DFT results

FeNi₂CuN (#123) by r2SCAN meta-GGA -> Vzz at the Fe nucleus -1.76 ×10²¹ V/m², quadrupole asymmetry parameter for iron 0.00, Vzz at the Ni nucleus -4.13 ×10²¹ V/m², quadrupole asymmetry parameter for nickel 0.56, magnitude of the Ni quadrupole coupling constant 16.2 MHz, highest pure quadrupole resonance frequency of nickel 8.50 MHz
Na₈As₂Se (#12) by r2SCAN+rVV10 -> Vzz at the As nucleus -3.45 ×10²¹ V/m², quadrupole asymmetry parameter for arsenic 0.78, magnitude of the As quadrupole coupling constant 26.0 MHz, highest pure quadrupole resonance frequency of arsenic 14.2 MHz, Vzz at the Se nucleus -1.64 ×10²¹ V/m², quadrupole asymmetry parameter for selenium 0.77